DFT results

crystal	symmetry	method	remark	result
CoCu3	Pm-3m	DFT (PBE)	another spin order may be lower	net magnetic moment 1.30 μB/formula unit
Ta2Mn2Ir3Rh	Fmmm	DFT (PBEsol)	another spin order may be lower	magnetic moment 3.81 μB/formula unit
Pr3InO	Pm-3m	r2SCAN meta-GGA	4f moments left out	magnetic moment 0.00 μB/formula unit
Rb4VSbO5	Cm	r2SCAN meta-GGA	-	net magnetic moment 0.00 μB/formula unit
Ag2AuCrS4	Pbam	r2SCAN meta-GGA	-	net magnetic moment per formula unit 0.00 μB
Ac2CrAlO6	P4/mmm	HSE06 hybrid DFT	not the ground state	total spin moment 3.0 μB/formula unit
Ba2P2Se6	P2_1/c	r2SCAN+rVV10	-	net moment 0.00 μB/formula unit
SrBiO2Br	Cmcm	HSEsol	-	magnetic moment 0.00 μB per formula unit
ErZn5	P6/mmm	DFT (PBEsol)	another spin order may be lower	magnetic moment per formula unit 2.42 μB
LaIrBiO6	P312	r2SCAN meta-GGA	another spin order may be lower	magnetic moment 1.00 μB/formula unit
BaFeZnF6	P312	DFT (PBEsol)	another spin order may be lower	net moment 4.00 μB per formula unit
TiGeO4	Cmmm	r2SCAN+U	-	magnetic moment per formula unit 0.00 μB
P4S3Br2	R3m	r2SCAN+D4	-	net moment per formula unit 0.00 μB
SnV2O5	C2/c	r2SCAN+U	-	net magnetic moment 4.0 μB/formula unit
MgW2N4	R-3m	r2SCAN meta-GGA	-	magnetic moment per formula unit 0.00 μB
FeNiAl5	Amm2	r2SCAN meta-GGA	-	total spin moment 0.00 μB per formula unit
ScMg2Si2	P4/mmm	r2SCAN meta-GGA	-	magnetic moment 0.00 μB per formula unit
Li5AlSi2	P-4m2	DFT (PBE)	-	total spin moment 0.00 μB/formula unit
Mn4Nb2O9	P-3c1	BLYP	in its own antiferromagnetic order	total spin moment 0.00 μB/formula unit
CrGeSbO6	P4_2nm	r2SCAN+U	-	total magnetic moment 0.00 μB per formula unit
orthorhombic BaZn2As2	-	r2SCAN meta-GGA	-	total spin moment 0.00 μB per formula unit
V2Bi2Ga2O9	Pbam	PBE+U	-	net magnetic moment 0.00 μB/formula unit
K2MgPd2	P4/nmm	r2SCAN meta-GGA	-	net magnetic moment 0.00 μB per formula unit
FeGe2	P4/mmm	r2SCAN meta-GGA	-	net magnetic moment 1.84 μB/formula unit